Crystal; Space group; Method; Result
AlTh2H4; I4/mcm; r2SCAN meta-GGA; "density 8.66 g/cm³; energy above competing phases 39 meV/atom; cohesive energy 4.05 eV/atom; states at Fermi level 0.21 per eV per atom"
Al2Ru3Cu; P-3m1; optB88-vdW; volume 13.6 Å³/atom